First-principles data

Compound; Space group; Method; Result
Sr2UPuO6; P21/c; r2SCAN+U; "volume of the conventional unit cell 318.4 Å³; number of atoms in the cell 20"
trigonal W5TaN6; P3m1, No. 156; rMS-RPBEl; "unit cell volume 143.2 Å³; number of atoms in the cell 12; volume per atom 11.93 Å³"